Computed values

- LiCu3S8 (space group R-3): r²SCAN net moment 0.00 μB per formula unit
- Ca₂OsH₆ (space group P3̄m1, #164): r²SCAN net moment 0.00 μB per formula unit
- RhCu₆Au (space group Fm3̄m, #225): r²SCAN net moment 0.00 μB per formula unit
- Sr₂ZnWO₆ (strontium zinc tungstate) (space group I4/m, #87): r²SCAN net moment 0.00 μB per formula unit
- LaEu₂Be₂Si₄ (space group Amm2, #38): r²SCAN net moment 14.97 μB per formula unit
- SrV2O6 (space group Pbcn): r²SCAN net moment 0.00 μB per formula unit
- 1:2 ordered perovskite barium magnesium niobate: r²SCAN net moment 0.00 μB per formula unit
- Rb2SrP4O12 (space group I-4): r²SCAN net moment 0.00 μB per formula unit
- ScAl₂CON (space group R3̄m, #166): r²SCAN net moment 0.00 μB per formula unit
- CsTlO₂ (space group R3̄m, #166): HSE06+D3 net moment 0.00 μB per formula unit
- Zr2CCl2 (space group R-3m): r2SCAN+rVV10 net moment 0.00 μB per formula unit
- Cs4HgBi2 (space group R-3m): r2SCAN+rVV10 net moment 0.00 μB per formula unit
- Dy₂CrGeO₈ (space group I4̄m2, #119): r²SCAN (remark: 4f moments left out) net moment 0.00 μB per formula unit
- CsCrSe₂ (space group R3̄m, #166): HSE06 (remark: other calculations of this phase find no net moment) net moment 3.0 μB per formula unit
- CaTe (space group F-43m): r²SCAN net moment 0.00 μB per formula unit
- Fe₈Al₃ (space group R3̄m, #166): r2SCAN+rVV10 net moment 19.61 μB per formula unit